Computed values

Compound; Symmetry; Method; Remark; Result
Li2ZnSi2; I4_1/amd; r²SCAN; -; total spin moment 0.00 μB per formula unit
Fe6Al2B; P-62m; r²SCAN; -; total spin moment 14.52 μB per formula unit
BaIrO4; C2/c; vdW-DF-C09; another spin order may be lower; magnetic moment per formula unit 1.00 μB
pyrite-type PtAs2; -; HSE; -; total spin moment 0.00 μB/formula unit
ScIr2In; Fm-3m; GGA-PBEsol; -; magnetic moment 0.00 μB per formula unit
L12 Fe3Ge; -; r²SCAN; -; net moment 7.79 μB/formula unit
Zn2Cr3AlSe8; R-3m; HSE; other calculations of this phase find no net moment; total magnetic moment 9.00 μB per formula unit
ScMo; Pmma; r²SCAN; -; magnetic moment 0.00 μB per formula unit
NiMnSnSe3; P2_1/m; r2SCAN+rVV10; -; total magnetic moment per formula unit 3.76 μB
GdKO2; R-3m; HSE12s; other calculations of this phase find no net moment; net moment 7.0 μB/formula unit
Co3Rh5; P4/mmm; GGA-PBEsol; -; M_tot 4.93 μB per formula unit
KTlI2; R-3m; r²SCAN; -; total magnetic moment 0.00 μB/formula unit